Formula; Symmetry; System; Method; Formation enthalpy [eV per atom]; observed
CoMgRb2F6; P4/mmm; -; r2SCAN+U; -3.1; -
ZrBa2S4; I4/mmm; -; r²SCAN; -2.2; -
TaBO4; I41/amd; -; PBE; -2.7; -
CuRbCl2; C2/m; -; r2SCAN+rVV10; -1.4; -
K2TiSi3O9; P63/m; -; HSE06; -2.8; formation enthalpy -4395.1 kJ/mol (wadeite, 298 K, drop-solution calorimetry)
ordered Hf0.75Zr0.25N; P-6m2; -; PBEsol; -1.9; -
BeRu2Zr; Fm-3m; -; r²SCAN; -0.3; -
SrNi2(PO4)2·2H2O; C2/m; -; r2SCAN+U; -2.0; -
Ba2PbI6; Immm; -; r2SCAN+rVV10; -1.6; -
W5Ta3C7; P4/mmm; -; r²SCAN; -0.2; -
SrRbCl3; Pnma; -; r2SCAN+rVV10; -2.7; -
Fe2BaTeSe2; Pm; -; r²SCAN; -1.0; -
TaFeRa2O6; P4/mmm; -; PBE+U; -2.8; -
In3MgLi2; Pmma; -; r²SCAN; -0.3; -
Ti3Si; Pm-3m; -; PBE; -0.4; -
Cu3KS2; P-3m1; -; HSE06; -0.7; -
Sn2Tc5ReAs12; Cmc21; -; r2SCAN+rVV10; -0.3; -
Mn7O4F6; I-4m2; -; r2SCAN+U; -2.4; -
VAlC2; R-3m; -; PBE; 0.0; -
BaTl2Se2; P-3m1; -; r2SCAN+rVV10; -1.2; -
SrSnS3; Pnma; -; r2SCAN+rVV10; -1.3; -
NiCd2O4; Fd-3m; -; r²SCAN; -0.9; -
MnCrAs2; P-3m1; -; r²SCAN; -0.4; -
RhNiCa2H6; Fm-3m; -; r²SCAN; -0.6; -
HfNF; Cc; -; r²SCAN; -2.7; -
Rh2CsP2; I4/mmm; -; r²SCAN; -0.9; -
ScTl3F6; Fm-3m; -; r2SCAN0; -2.9; -
Si2As2O; Cmc21; -; PBEsol; -0.7; -
MoCr3O8; Cmmm; -; r2SCAN+U; -2.1; -
ordered Hg0.875Cd0.125; I4/mmm; nonmagnetic calculation; r²SCAN; 0.0; -
NaCaSb; Pnma; -; r²SCAN; -0.9; -
Ga2NP; P3m1; -; PBEsol; -0.2; -